First-principles data

Ni3PtN (space group Pm-3m) by r²SCAN => states at the Fermi level per eV per atom of its element (Ni 3d) 1.31, states at the Fermi level per eV per atom of its element (Pt 5d) 0.60, states at the Fermi level per eV per atom of its element (N 2p) 0.42
Ti4C2BiSb (space group P-6m2, #187) by r²SCAN => states at the Fermi level per eV per atom of its element (Ti 3d) 1.08, states at the Fermi level per eV per atom of its element (C 2p) 0.061, states at the Fermi level per eV per atom of its element (Bi 6s) 0.027, states at the Fermi level per eV per atom of its element (Bi 6p) 0.37, states at the Fermi level per eV per atom of its element (Sb 5s) 0.015, states at the Fermi level per eV per atom of its element (Sb 5p) 0.56
Y8CSe3S3 (space group R-3m, #166) by r²SCAN => states at the Fermi level per eV per atom of its element (Y 4d) 0.70, states at the Fermi level per eV per atom of its element (C 2p) 0.048, states at the Fermi level per eV per atom of its element (Se 4p) 0.069, states at the Fermi level per eV per atom of its element (S 3p) 0.056
Ba2Pt6InAs (space group R-3m, #166) by r²SCAN => states at the Fermi level per eV per atom of its element (Ba 5d) 0.23, states at the Fermi level per eV per atom of its element (Pt 5d) 0.48, states at the Fermi level per eV per atom of its element (In 5s) 0.026, states at the Fermi level per eV per atom of its element (In 5p) 0.22, states at the Fermi level per eV per atom of its element (As 4s) 0.022, states at the Fermi level per eV per atom of its element (As 4p) 0.48
Mg3Rh3Si8 (space group F-43m, #216) by r²SCAN => states at the Fermi level per eV per atom of its element (Rh 4d) 0.31, states at the Fermi level per eV per atom of its element (Si 3p) 0.40
LaCo4 (space group I4/mmm, #139) by r²SCAN => states at the Fermi level per eV per atom of its element (La 5d) 0.44, states at the Fermi level per eV per atom of its element (La 4f) 0.072, states at the Fermi level per eV per atom of its element (Co 3d) 0.58
Nb2Ir9Cu (space group P4/mmm, #123) by r²SCAN => states at the Fermi level per eV per atom of its element (Nb 4d) 0.36, states at the Fermi level per eV per atom of its element (Ir 5d) 0.72, states at the Fermi level per eV per atom of its element (Cu 3d) 0.41
NiPtAu2 (space group P4mm, #99) by r²SCAN => states at the Fermi level per eV per atom of its element (Ni 3d) 1.32, states at the Fermi level per eV per atom of its element (Pt 5d) 0.75, states at the Fermi level per eV per atom of its element (Au 5d) 0.12
GaRh2O6 (space group P42/mnm) by r²SCAN => states at the Fermi level per eV per atom of its element (Ga 4s) 0.002, states at the Fermi level per eV per atom of its element (Ga 4p) 0.009, states at the Fermi level per eV per atom of its element (Rh 4d) 0.45, states at the Fermi level per eV per atom of its element (O 2p) 0.18
Ni3Te2 (space group Ibam, #72) by r²SCAN => states at the Fermi level per eV per atom of its element (Ni 3d) 0.74, states at the Fermi level per eV per atom of its element (Te 5s) 0.049, states at the Fermi level per eV per atom of its element (Te 5p) 0.42
Hf4IrGa3 (space group Pmm2, #25) by r²SCAN => states at the Fermi level per eV per atom of its element (Hf 5d) 0.66, states at the Fermi level per eV per atom of its element (Ir 5d) 0.29, states at the Fermi level per eV per atom of its element (Ga 4s) 0.008, states at the Fermi level per eV per atom of its element (Ga 4p) 0.19
La6InSb (space group P4/mmm, #123) by r²SCAN => states at the Fermi level per eV per atom of its element (La 5d) 1.23, states at the Fermi level per eV per atom of its element (La 4f) 0.14, states at the Fermi level per eV per atom of its element (In 5s) 0.016, states at the Fermi level per eV per atom of its element (In 5p) 0.40, states at the Fermi level per eV per atom of its element (Sb 5s) 0.012, states at the Fermi level per eV per atom of its element (Sb 5p) 0.19
Ag3Zn3Ga2 (space group C2/m, #12) by r²SCAN => states at the Fermi level per eV per atom of its element (Ag 4d) 0.041, states at the Fermi level per eV per atom of its element (Zn 3d) 0.005, states at the Fermi level per eV per atom of its element (Ga 4s) 0.091, states at the Fermi level per eV per atom of its element (Ga 4p) 0.30
Sc2ZrZn (space group P4/mmm, #123) by r²SCAN => states at the Fermi level per eV per atom of its element (Sc 3d) 0.88, states at the Fermi level per eV per atom of its element (Zr 4d) 1.02, states at the Fermi level per eV per atom of its element (Zn 3d) 0.013
NbRhZn (space group Imm2, #44) by r²SCAN => states at the Fermi level per eV per atom of its element (Nb 4d) 0.94, states at the Fermi level per eV per atom of its element (Rh 4d) 0.39, states at the Fermi level per eV per atom of its element (Zn 3d) 0.018
Sc3Se (space group Cmcm, #63) by r²SCAN => states at the Fermi level per eV per atom of its element (Sc 3d) 0.81, states at the Fermi level per eV per atom of its element (Se 4p) 0.031